Calculated properties

Calculations on Ti2V2NiZn (I-4m2) with r²SCAN yield an average DOS within approximately ±0.4 eV of the Fermi level of 1.057 states/eV per atom and a maximum zone-centre vibrational frequency of the computational cell of 305.4 1/cm.
With HISS, we obtain for Mg2RhCoSb2 (Ibam) an average DOS within approximately ±0.4 eV of the Fermi level of 0.218 states/eV per atom, a spin polarization near the Fermi level of -5.08 % and a maximum site-projected spin moment of 1.884 Bohr magnetons.
Calculations on a neutral Al monovacancy (V_Al) (4-fold site) in SrAl3Si (I4mm) (45-atom simulation cell) with MGGAC yield an average DOS within approximately ±0.4 eV of the Fermi level of 0.285 states/eV per atom.
With HLE17, we obtain for a neutral Al monovacancy (V_Al) (next to 6 Ni) in Hf2Ni3CuAl2 (P3m1) (32-atom simulation cell) an average DOS within approximately ±0.4 eV of the Fermi level of 0.665 states/eV per atom.